Crystal & Symmetry & Case & Theory & VBM depth below vacuum [eV] \\
\hline
BaPdS2(1 3 0) & Cmcm & S-terminated, with BaS beneath, from the bulk band edges & HSE06 & 5.05 \\
HgZnTe2 & Pmc21 & (110) surface, ending in HgZnTe2 over HgZnTe2, from the bulk band edges & HSE06 & 5.37 \\
orthorhombic distrontium silicide(1 0 1) & - & SrSi-terminated, with Sr beneath, from the bulk band edges & r²SCAN & 2.91 \\
CsK2LuNb2O8(0001) & P-3 & - & r²SCAN & 6.19 \\
Sr3B2S6(1 1 0) & C2/c & Sr-terminated, with S beneath, from the bulk band edges & HSE06 & 4.97 \\
ordered HgTe0.2Se0.8(0 0 1) & I-4m2 & - & r²SCAN & 5.32 \\
Cu2SiTe3(0 1 0) & Fdd2 & film 12.5 angstroms in thickness & r²SCAN & 5.06 \\
BiAlO3 & Pcca & (001) surface, 4.9 Å film & r²SCAN & 5.05 \\
Nb3Cl8 & P-3m1 & (0001) surface, ending in Cl over 3 Cl, from the bulk band edges & r2SCAN+rVV10 & 4.94 \\
Ba3MgSb2O9 & P63/mmc & (10-10) surface, ending in half a plane of Ba2Mg2 over O, from the bulk band edges & HSE06 & 5.37 \\
CaGe4O9(0 0 1) & C2 & O-terminated, with GeO2 and Ge beneath, from the bulk band edges & HSE06 & 9.36 \\
NiAu2F8 & P21/c & (010) surface, ending in F over AuF2 (out of AuF3), F (out of AuF3) and Ni, from the bulk band edges & r2SCAN+U & 9.27 \\